rhombohedral MnNa3H6 in R-3, -3.6% equibiaxial strain in (11-20), other strain components zero by CHGNet 0.3.0 (machine-learned potential) → energy difference ΔE with respect to the unstrained lattice 6.264 meV/atom, average in-plane stress (σxx + σyy)/2 (tensile > 0) -2.943 GPa
trigonal Co2Fe7 in P-3m1, +1.5% equibiaxial strain in (0001), other strain components zero by EAM (force field) → energy difference ΔE with respect to the unstrained lattice 6.872 meV/atom, average in-plane stress (σxx + σyy)/2 (tensile > 0) 6.112 GPa
orthorhombic Be2C3 in Pnnm, +3.6% strain along [010], no Poisson relaxation by DFT-r2SCAN → energy difference ΔE with respect to the unstrained lattice 7.642 meV/atom, σ (uniaxial, tension positive) 7.942 GPa
tetragonal ordered In0.4Ga0.4Al0.2As in I-4m2, +1.6% (001) biaxial strain by PET-OMat-S (machine-learned potential) → energy difference ΔE with respect to the unstrained lattice 3.461 meV/atom, average in-plane stress (σxx + σyy)/2 (tensile > 0) 1.321 GPa
monoclinic Pt2CoFe3 in P2/m, -3.6% equibiaxial strain in (010), other strain components zero by DFT-PBEsol (remark: doubtful) → energy difference ΔE with respect to the unstrained lattice 62.13 meV/atom
tetragonal In3AgSb2Te2 in P-4m2, +3% (001) biaxial strain by GAM → energy difference ΔE with respect to the unstrained lattice 8.234 meV/atom, average in-plane stress (σxx + σyy)/2 (tensile > 0) 1.137 GPa
AgGaTe2 in I-42d, +0.5% uniaxial strain along [110] by DFT-PBEsol → energy difference ΔE with respect to the unstrained lattice 0.108 meV/atom, σ (uniaxial, tension positive) 0.253 GPa
trigonal Ca2BaP2 in P-3m1, uniaxially strained by +3% along [11-20] by DFT-PBEsol → energy difference ΔE with respect to the unstrained lattice 4.263 meV/atom, σ (uniaxial, tension positive) 1.544 GPa
cubic SiN2 in Pa-3, uniaxially strained by -1% along [111] by N12 → energy difference ΔE with respect to the unstrained lattice 2.241 meV/atom, σ (uniaxial, tension positive) -8.891 GPa
α-Fe2O3, [11-20]–[0001] shear strain: +3.38% by DFT-PBEsol (remark: doubtful) → energy difference ΔE with respect to the unstrained lattice 3.367 meV/atom, shear stress τ 4.572 GPa
orthorhombic ordered CdSe0.25Te0.25S0.5 in Amm2, +1.6% (100) biaxial strain by Stillinger-Weber (force field) → energy difference ΔE with respect to the unstrained lattice 4.632 meV/atom, average in-plane stress (σxx + σyy)/2 (tensile > 0) 1.659 GPa
tetragonal Cu6Pd2AuPt3 in I4mm, +3% equibiaxial strain in (100), other strain components zero by EAM (force field) → energy difference ΔE with respect to the unstrained lattice 23.11 meV/atom, average in-plane stress (σxx + σyy)/2 (tensile > 0) 8.807 GPa